Q: What does DFT (r2SCAN) give for Al<sub>5</sub>HfNi<sub>2</sub> (I4/mmm)?
A: The average net Bader charge per Hf atom is 0.72 e, the average net Bader charge per Ni atom is -2.30 e and the average net Bader charge per Al atom is 0.78 e.

Q: What does r2SCAN+rVV10 give for ThSnCl6 (P-31c)?
A: The average net Bader charge per Th atom is 2.63 e, the average net Bader charge per Sn atom is 1.40 e and the average net Bader charge per Cl atom is -0.67 e.

Task: estimate the DFT (r2SCAN) result for TlAgRuF6 (C2).
Answer: average net Bader charge per Tl atom 0.94 e, average net Bader charge per Ag atom 0.81 e, average net Bader charge per Ru atom 2.19 e and average net Bader charge per F atom -0.66 e

Task: estimate the DFT (r2SCAN) result for Rh2ZnSi (Fm-3m).
Answer: average net Bader charge per Rh atom -0.65 e, average net Bader charge per Zn atom 0.59 e and average net Bader charge per Si atom 0.71 e

Task: estimate the DFT (r2SCAN) result for OSiZr<sub>3</sub> (Cmcm).
Answer: average net Bader charge per Zr atom 1.17 e, average net Bader charge per Si atom -2.04 e and average net Bader charge per O atom -1.49 e

Task: estimate the DFT (r2SCAN) result for As<sub>3</sub>Sb<sub>3</sub>Sc<sub>10</sub> (P-62m).
Answer: average net Bader charge per Sc atom 1.27 e, average net Bader charge per Sb atom -2.15 e and average net Bader charge per As atom -2.08 e

Q: What does DFT (r2SCAN) give for Ca<sub>3</sub>Rh<sub>2</sub>Zn<sub>4</sub> (C2/m)?
A: The average net Bader charge per Ca atom is 1.36 e, the average net Bader charge per Rh atom is -1.21 e and the average net Bader charge per Zn atom is -0.41 e.

Task: estimate the DFT (r2SCAN) result for Bi2MgO5 (Pbca).
Answer: average net Bader charge per Bi atom 2.27 e, average net Bader charge per Mg atom 1.76 e and average net Bader charge per O atom -1.26 e

Q: What does DFT (r2SCAN) give for In<sub>2</sub>Pd<sub>6</sub>Te (P-62m)?
A: The average net Bader charge per Pd atom is -0.28 e, the average net Bader charge per In atom is 0.69 e and the average net Bader charge per Te atom is 0.30 e.

Task: estimate the r2SCAN+U result for Mn8O13F3 (P1).
Answer: average net Bader charge per Mn atom 1.99 e, average net Bader charge per O atom -1.06 e and average net Bader charge per F atom -0.74 e

Task: estimate the DFT (r2SCAN) result for FeHf<sub>2</sub>LaN<sub>4</sub> (Cmcm).
Answer: average net Bader charge per La atom 1.77 e, average net Bader charge per Fe atom 0.80 e, average net Bader charge per Hf atom 2.28 e and average net Bader charge per N atom -1.78 e

Q: What does DFT (r2SCAN) give for BCCoPu (P4/nmm)?
A: The average net Bader charge per Pu atom is 1.73 e, the average net Bader charge per Co atom is -0.10 e, the average net Bader charge per B atom is 0.29 e and the average net Bader charge per C atom is -1.91 e.

Q: What does DFT (r2SCAN) give for IrPtSr (Imma)?
A: The average net Bader charge per Sr atom is 1.35 e, the average net Bader charge per Ir atom is -0.63 e and the average net Bader charge per Pt atom is -0.72 e.

Task: estimate the DFT (r2SCAN) result for Cr<sub>2</sub>NpSi<sub>2</sub> (I4/mmm).
Answer: average net Bader charge per Np atom 1.40 e, average net Bader charge per Cr atom 0.45 e and average net Bader charge per Si atom -1.15 e

Task: estimate the DFT (r2SCAN) result for Li<sub>2</sub>MnPuSe<sub>4</sub> (P2/m).
Answer: average net Bader charge per Li atom 0.90 e, average net Bader charge per Mn atom 1.21 e, average net Bader charge per Pu atom 1.80 e and average net Bader charge per Se atom -1.20 e

Q: What does DFT (r2SCAN) give for Hf<sub>3</sub>ScZr<sub>3</sub> (P6<sub>3</sub>/m)?
A: The average net Bader charge per Sc atom is 1.18 e, the average net Bader charge per Hf atom is -0.42 e and the average net Bader charge per Zr atom is 0.03 e.

Task: estimate the r2SCAN+rVV10 result for Cs3CeU2S6 (C2/m).
Answer: average net Bader charge per Cs atom 0.78 e, average net Bader charge per Ce atom 1.84 e, average net Bader charge per U atom 1.95 e and average net Bader charge per S atom -1.35 e

Q: What does r2SCAN+rVV10 give for HfRb<sub>2</sub>S<sub>6</sub>Y<sub>2</sub> (C2/m)?
A: The average net Bader charge per Rb atom is 0.82 e, the average net Bader charge per Y atom is 2.03 e, the average net Bader charge per Hf atom is 2.29 e and the average net Bader charge per S atom is -1.33 e.

Q: What does DFT (r2SCAN) give for Rb2LiCuCl6 (Fm-3m)?
A: The average net Bader charge per Rb atom is 0.88 e, the average net Bader charge per Li atom is 0.92 e, the average net Bader charge per Cu atom is 1.17 e and the average net Bader charge per Cl atom is -0.64 e.

Task: estimate the DFT (r2SCAN) result for Hf<sub>2</sub>TiZn (P4/mmm).
Answer: average net Bader charge per Hf atom 0.34 e, average net Bader charge per Ti atom 0.47 e and average net Bader charge per Zn atom -1.14 e

Task: estimate the DFT (r2SCAN) result for HoPt2Si (Pnma).
Answer: average net Bader charge per Ho atom 1.74 e, average net Bader charge per Pt atom -1.21 e and average net Bader charge per Si atom 0.69 e

Task: estimate the DFT (r2SCAN) result for C<sub>3</sub>Hf<sub>4</sub>Nb<sub>2</sub>Sn<sub>3</sub> (C2/c).
Answer: average net Bader charge per Hf atom 1.64 e, average net Bader charge per Nb atom 1.21 e, average net Bader charge per Sn atom -0.88 e and average net Bader charge per C atom -2.12 e

Q: What does r2SCAN+rVV10 give for BiMnRbTe<sub>3</sub> (P2<sub>1</sub>/m)?
A: The average net Bader charge per Rb atom is 0.80 e, the average net Bader charge per Bi atom is 0.86 e, the average net Bader charge per Mn atom is 0.89 e and the average net Bader charge per Te atom is -0.85 e.

Task: estimate the r2SCAN+rVV10 result for C13H17N5OS2Zn (P-1).
Answer: average net Bader charge per Zn atom 1.31 e, average net Bader charge per C atom 0.33 e, average net Bader charge per O atom -1.16 e, average net Bader charge per N atom -1.34 e, average net Bader charge per H atom 0.11 e and average net Bader charge per S atom 0.19 e

Q: What does DFT (r2SCAN) give for GdLu<sub>3</sub>S<sub>6</sub> (P2<sub>1</sub>/m)?
A: The average net Bader charge per Gd atom is 1.95 e, the average net Bader charge per Lu atom is 2.00 e and the average net Bader charge per S atom is -1.32 e.

Q: What does DFT (r2SCAN) give for InLaNi (Pnma)?
A: The average net Bader charge per La atom is 1.26 e, the average net Bader charge per Ni atom is -0.92 e and the average net Bader charge per In atom is -0.35 e.

Task: estimate the DFT (r2SCAN) result for sodium hexafluoroniobate(V) (R-3).
Answer: average net Bader charge per Na atom 0.92 e, average net Bader charge per Nb atom 3.18 e and average net Bader charge per F atom -0.68 e

Q: What does r2SCAN+rVV10 give for C13H10AgF3N4O3S (P-1)?
A: The average net Bader charge per Ag atom is 0.63 e, the average net Bader charge per C atom is 0.40 e, the average net Bader charge per O atom is -1.40 e, the average net Bader charge per N atom is -1.05 e, the average net Bader charge per H atom is 0.11 e and the average net Bader charge per S atom is 3.50 e.

Task: estimate the DFT (r2SCAN) result for Cu<sub>9</sub>Sc<sub>2</sub>Zr (R-3m).
Answer: average net Bader charge per Sc atom 1.53 e, average net Bader charge per Zr atom 1.59 e and average net Bader charge per Cu atom -0.52 e

Task: estimate the DFT (r2SCAN) result for B4C (P1).
Answer: average net Bader charge per B atom 0.48 e and average net Bader charge per C atom -1.92 e

Q: What does r2SCAN+rVV10 give for Fr5Br4Cl (Immm)?
A: The average net Bader charge per Fr atom is 0.85 e, the average net Bader charge per Br atom is -0.84 e and the average net Bader charge per Cl atom is -0.87 e.

Q: What does r2SCAN+rVV10 give for Ca<sub>2</sub>PdSb<sub>2</sub> (C2/m)?
A: The average net Bader charge per Ca atom is 1.39 e, the average net Bader charge per Pd atom is -0.84 e and the average net Bader charge per Sb atom is -0.97 e.